Computed values

r²SCAN+rVV10 gives CdCa3S4 (Pm-3m) a total spin moment of 0.00 μB/formula unit.